DFT results

r2SCAN meta-GGA predicts that the Sr-Zn-Ga compound Sr3Zn7Ga4 (space group #12) has a L* of 84, a CIELAB a* (+ red, − green) of -1, a CIE 1976 b* coordinate of 3 and a metric chroma C*ab of 3.
r2SCAN meta-GGA predicts that strontium palladium phosphide (Sr2PdP2) (space group #12) has a L* of 63, a CIELAB a* (+ red, − green) of 0.00, a CIE 1976 b* coordinate of 1 and a metric chroma C*ab of 1.
r2SCAN meta-GGA gives the Mg-In-Ga compound Mg3In6Ga2 (space group #139) a L* of 90, a CIELAB a* (+ red, − green) of -1, a CIE 1976 b* coordinate of -1 and a metric chroma C*ab of 2.
r2SCAN meta-GGA gives strontium bismuth zinc oxide (Sr2BiZnO5) (space group #36) a L* of 45, a CIELAB a* (+ red, − green) of 0.00, a CIE 1976 b* coordinate of -4 and a metric chroma C*ab of 4.
r2SCAN meta-GGA gives Tm2Au (space group Pnma) a L* of 77, a CIELAB a* (+ red, − green) of -2, a CIE 1976 b* coordinate of 6 and a metric chroma C*ab of 6.
r2SCAN meta-GGA gives the Sr-Ir-Ga compound SrIr2Ga2 (space group #129) a L* of 81, a CIELAB a* (+ red, − green) of -1, a CIE 1976 b* coordinate of 2 and a metric chroma C*ab of 3.
r2SCAN meta-GGA predicts that the Sr-Cu-Sn compound SrCuSn3 (space group #107) has a L* of 81, a CIELAB a* (+ red, − green) of 1, a CIE 1976 b* coordinate of -2 and a metric chroma C*ab of 2.
r2SCAN meta-GGA gives Ti8C3ON3 (space group R-3m) a L* of 74, a CIELAB a* (+ red, − green) of 3, a CIE 1976 b* coordinate of 10 and a metric chroma C*ab of 10.
r²SCAN+rVV10 predicts that indium telluride (In2Te3) (space group #164) has a L* of 72, a CIELAB a* (+ red, − green) of -5, a CIE 1976 b* coordinate of -2 and a metric chroma C*ab of 5.
r2SCAN meta-GGA predicts that the Sc-Ag-Ga compound Sc2AgGa2 (space group #127) has a L* of 76, a CIELAB a* (+ red, − green) of -4, a CIE 1976 b* coordinate of 3 and a metric chroma C*ab of 5.
r2SCAN meta-GGA gives the Sr-Rh-Ga-Sn compound SrRh2GaSn (space group #129) a L* of 79, a CIELAB a* (+ red, − green) of 3, a CIE 1976 b* coordinate of 0.00 and a metric chroma C*ab of 3.
r2SCAN meta-GGA gives Ba2IrAuGe (space group P4/nmm) a L* of 69, a CIELAB a* (+ red, − green) of -2, a CIE 1976 b* coordinate of 16 and a metric chroma C*ab of 16.
r2SCAN meta-GGA gives Y6C3TeS2 (space group #12) a L* of 64, a CIELAB a* (+ red, − green) of -2, a CIE 1976 b* coordinate of 4 and a metric chroma C*ab of 5.
r2SCAN meta-GGA gives scandium zirconium palladium telluride (Sc3Zr3PdTe2) (space group #189) a L* of 79, a CIELAB a* (+ red, − green) of -3, a CIE 1976 b* coordinate of 4 and a metric chroma C*ab of 5.
r2SCAN meta-GGA gives the Ca-La-In compound Ca3LaIn4 (space group #166) a L* of 83, a CIELAB a* (+ red, − green) of 0.00, a CIE 1976 b* coordinate of 0.00 and a metric chroma C*ab of 1.
r2SCAN meta-GGA gives the Ba-Zn-Ga compound Ba3Zn2Ga3 (space group #63) a L* of 75, a CIELAB a* (+ red, − green) of 3, a CIE 1976 b* coordinate of -4 and a metric chroma C*ab of 5.
r2SCAN meta-GGA gives the Ta-Mo compound TaMo6 (space group #12) a L* of 81, a CIELAB a* (+ red, − green) of 1, a CIE 1976 b* coordinate of -1 and a metric chroma C*ab of 2.
r2SCAN meta-GGA gives the Ca-In compound Ca2In (space group #62) a L* of 81, a CIELAB a* (+ red, − green) of -3, a CIE 1976 b* coordinate of 2 and a metric chroma C*ab of 4.
r²SCAN+rVV10 gives the Ca-Ag-Bi compound CaAgBi2 (space group #123) a L* of 84, a CIELAB a* (+ red, − green) of 3, a CIE 1976 b* coordinate of 8 and a metric chroma C*ab of 9.
r2SCAN meta-GGA predicts that iron cobalt phosphide (FeCoP2) (space group #31) has a L* of 75, a CIELAB a* (+ red, − green) of -1, a CIE 1976 b* coordinate of 8 and a metric chroma C*ab of 8.
r2SCAN meta-GGA gives Y3CBi (space group #127) a L* of 64, a CIELAB a* (+ red, − green) of 6, a CIE 1976 b* coordinate of 1 and a metric chroma C*ab of 6.
r2SCAN meta-GGA predicts that terbium platinum silicide (TbPtSi) (space group #62) has a L* of 72, a CIELAB a* (+ red, − green) of 2, a CIE 1976 b* coordinate of 5 and a metric chroma C*ab of 5.
r2SCAN meta-GGA gives the Au-Rh-In compound Au2RhIn (space group #119) a L* of 76, a CIELAB a* (+ red, − green) of 0.00, a CIE 1976 b* coordinate of 4 and a metric chroma C*ab of 4.
r2SCAN meta-GGA gives the Nb-Co compound Nb2Co (space group #140) a L* of 83, a CIELAB a* (+ red, − green) of 3, a CIE 1976 b* coordinate of 2 and a metric chroma C*ab of 3.
r2SCAN meta-GGA predicts that palladium indium oxide (Pd3InO6) (space group #65) has a L* of 69, a CIELAB a* (+ red, − green) of -2, a CIE 1976 b* coordinate of 3 and a metric chroma C*ab of 3.
r2SCAN meta-GGA predicts that the Ca-Pt-Ga compound CaPt3Ga4 (space group #123) has a L* of 85, a CIELAB a* (+ red, − green) of 0.00, a CIE 1976 b* coordinate of 17 and a metric chroma C*ab of 17.
r2SCAN meta-GGA gives LaGdO2 (space group R-3m) a L* of 86, a CIELAB a* (+ red, − green) of -9, a CIE 1976 b* coordinate of 25 and a metric chroma C*ab of 26.
r2SCAN meta-GGA gives MgMnAu2 (space group P4/mmm) a L* of 88, a CIELAB a* (+ red, − green) of -4, a CIE 1976 b* coordinate of 6 and a metric chroma C*ab of 7.
r2SCAN meta-GGA predicts that the Ag-Au-Zn compound AgAuZn (space group #194) has a L* of 94, a CIELAB a* (+ red, − green) of -2, a CIE 1976 b* coordinate of 6 and a metric chroma C*ab of 7.
r2SCAN meta-GGA predicts that CaHf4Pd5 (space group P4/mmm) has a L* of 76, a CIELAB a* (+ red, − green) of 4, a CIE 1976 b* coordinate of 20 and a metric chroma C*ab of 21.
r2SCAN meta-GGA predicts that the Cu-Zn-Ga compound Cu2ZnGa (space group #225) has a L* of 84, a CIELAB a* (+ red, − green) of -1, a CIE 1976 b* coordinate of -2 and a metric chroma C*ab of 2.
r2SCAN meta-GGA gives barium nickel arsenide (BaNi4As3) (space group #123) a L* of 76, a CIELAB a* (+ red, − green) of 1, a CIE 1976 b* coordinate of 18 and a metric chroma C*ab of 18.